Simulation summary

Ba2RhSb [Amm2]
functional: r2SCAN+rVV10
unit cell volume (8 atoms): 267.7 Å³

Eu3 Ga1 Sb1 Sn2 [Cmce, No. 64]
functional: PBE+U
conventional cell volume: 1905 Å³
number of formula units Z: 8

Na2CaZrSe4 [P2/m]
functional: r2SCAN+rVV10
cell volume: 193.5 Å³
number of atoms in the cell: 8
volume per atom: 24.19 Å³

Li2CdGeS4 [Pmn21]
functional: DFT (LDA)
conventional cell volume: 320.6 Å³
number of formula units Z: 2

Hf1 O3 Pb1 [P4mm, No. 99]
functional: optB86b-vdW
volume of the unit cell: 71.06 Å³
number of atoms in the cell: 5

Hg2 Te3 Zn1 [I-4m2, No. 119]
functional: DFT-PBEsol
volume of the unit cell (12 atoms): 386.2 Å³

Ca1 Cl1 S1 Tl1 [R3m, No. 160]
functional: rVV10
volume of the conventional unit cell (hexagonal axes): 335.4 Å³
number of atoms in the cell: 12

O8 Sc1 Ta2 Y1 [P2, No. 3]
functional: DFT-r2SCAN
cell volume (Z = 1): 146.8 Å³

Ga1 Ge2 Tm2 [P4/mbm, No. 127]
functional: DFT-r2SCAN
unit cell volume (10 atoms): 205.9 Å³

Cu5 Ir1 [R32, No. 155]
functional: r2SCAN+rVV10
volume of the unit cell (hexagonal axes): 214.7 Å³
number of atoms in the cell: 18
volume per atom: 11.93 Å³

thortveitite-type Er2Si2O7
functional: DFT-r2SCAN
unit cell volume (Z = 2): 279.8 Å³

NaSbSe2 [R-3m]
functional: DFT-PBEsol
volume of the conventional unit cell (hexagonal axes, Z = 3): 304.4 Å³
volume per atom: 25.37 Å³

Mn10 Pb3 Si3 [Cm, No. 8]
functional: DFT-r2SCAN
volume of the conventional unit cell: 551.0 Å³
number of atoms in the cell: 32

Ag1 Ba1 Cu1 [P-6m2, No. 187]
functional: DFT-r2SCAN
cell volume V (3 atoms): 81.84 Å³
volume per atom: 27.28 Å³

NbPd17Au7Zn11Al12 [P3m1]
functional: DFT-r2SCAN
unit-cell volume: 706.1 Å³
number of atoms in the cell: 48

ilmenite-type ZnTiO3
functional: DFT-PBEsol
cell volume V (hexagonal axes, Z = 6): 307.4 Å³